1. Au7InAl2 (I4/mmm): r2SCAN meta-GGA elastic shear modulus 23.5 GPa, Young's modulus E 66.1 GPa, transverse contraction ratio 0.41, ρ 14 g/cc, hydrostatic bulk modulus 121 GPa, universal anisotropy index (5G_V/G_R + K_V/K_R − 6) 2.8
2. scandium manganese rhodium germanide Sc₃Mn₂RhGe₃ (Amm2, No. 38): r2SCAN meta-GGA elastic shear modulus 68.7 GPa, Young's modulus E 170 GPa, transverse contraction ratio 0.24, ρ 6.11 g/cc, hydrostatic bulk modulus 107 GPa, universal anisotropy index (5G_V/G_R + K_V/K_R − 6) 0.13